First-principles data

compound  space group  theory  remark  result
Mg2Rh3Al2  R-3m  r2SCAN  -  total magnetic moment 0.00 μB per formula unit
P4S13  P1  r2SCAN+D4  -  net moment 0.00 μB/formula unit
Cs2SnI6  Fm-3m  r2SCAN+rVV10  -  total magnetic moment 0.00 μB/formula unit
Ca₃Hf₂N₆U  C2/m  r2SCAN  -  total spin moment per formula unit 1.06 μB
pyrophanite (MnTiO3)  R-3  SCAN  -  magnetic moment per formula unit 0.00 μB
C₂N₆Si₃  R3̄c  HSE06  -  total magnetic moment per formula unit 0.00 μB
Hf₂Se₈VZr  C2/m  HSE06  another spin order may be lower  magnetic moment 1.44 μB per formula unit
WCrSi3C5  P3m1  r2SCAN  another spin order may be lower  magnetic moment per formula unit 1.84 μB
Sr2YFeO6  Fm-3m  r2SCAN  not the ground state  total spin moment per formula unit 3.0 μB
Ti16Sn8O47Se  Cm  r2SCANh  -  net moment 0.00 μB/formula unit
CrB-type BMn  -  r2SCAN  -  magnetic moment 2.09 μB per formula unit
Gd2Ir3Ge5  Ibam  r2SCAN  -  net moment 0.00 μB/formula unit
Ba₅BiGe₅KO₂₁Zn₃  P2  r2SCAN  -  total magnetic moment 0.00 μB/formula unit
Ge₄O₉Sr  P321  HSE06  -  total magnetic moment per formula unit 0.00 Bohr magnetons
Ba2LaCu2NbO8  I4/mcm  r2SCAN  -  total spin moment per formula unit 0.00 μB
cubic CoO  Fm3̄m  r2SCANh  -  magnetic moment 0.00 μB per formula unit
CoO₆TeV  P4₂nm  PBE+U  another spin order may be lower  net moment per formula unit 4.00 μB
PbCl2-type CaCl₂  -  HSE06  -  total magnetic moment per formula unit 0.00 Bohr magnetons
Au₄GeMg₅  P4/mmm  r2SCAN  -  total magnetic moment 0.00 μB per formula unit
CoO₆Se₂Zn  P2₁/c  r2SCAN+U  the magnetic order is undecided  total spin moment 3.0 μB per formula unit
LiNiO₂  P4/mmm  PBE  -  net moment 0.16 μB/formula unit
CrO₆RuSr₂  R3̄  HSE06  -  magnetic moment 0.00 μB per formula unit
CoHf₄N₂  Cmcm  r2SCAN  -  total magnetic moment 0.00 μB per formula unit
ReS₂Te₂Zr  P6̄m2  PBE+D3(BJ)  doubtful  magnetic moment 0.00 μB per formula unit